First-principles data

Calculations on CaCu4Al6 (P-6m2) with DFT-r2SCAN yield a mean energy for a set of vacant lattice sites of 1.12 eV.